DFT (LDA) run on hexagonal ZrNiAl (P-62m, #189) finished: cell volume (9 atoms) = 136.4 Å³
SevenNet-l3i5 (machine-learned potential) run on Sn4SiGe3 (Pmm2) finished: cell volume (8 atoms) = 230.3 Å³